Calculated properties

1. HfZrO4 (Pc), Si on Hf's site next to Ta on Hf's site, an ordered alloy: DFT-r2SCAN (remark: some electrons of Si_Hf–Ta_Hf(-4) may be the host's own; Si_Hf–Ta_Hf(-4) may not be converged; some electrons of Si_Hf(-2) may be the host's own) binding energy (positive if they attract) (Si_Hf(-2) + Ta_Hf(-2) → Si_Hf–Ta_Hf(-4)) -0.04 eV
2. monoclinic hafnium dioxide (P2$_1$/c), nearest-neighbor V$_{O}$–Ca$_{Hf}$ pair: DFT-HSE06 (remark: the host may rearrange around Ca_Hf–v_O(+2); a lower state of Ca_Hf–v_O(+2) may be missing; the host may rearrange around Ca_Hf(0)) binding energy (positive if they attract) (Ca_Hf(0) + v_O(+2) → Ca_Hf–v_O(+2)) 0.88 eV
3. Ge (germanium), nearest-neighbor Bi$_{Ge}$–As$_{Ge}$ pair: DFT-r2SCAN binding energy (positive if they attract) (As_Ge(+1) + Bi_Ge(+1) → As_Ge–Bi_Ge(+2)) -0.31 eV
4. 2H-MoS2 (P63/mmc), vacancy of Mo next to a vacancy of S: DFT-r2SCAN binding energy (positive if they attract) (v_Mo(0) + v_S(0) → v_Mo–v_S(0)) 2.20 eV, binding energy (positive if they attract) (v_Mo(-1) + v_S(-1) → v_Mo–v_S(-2)) 2.18 eV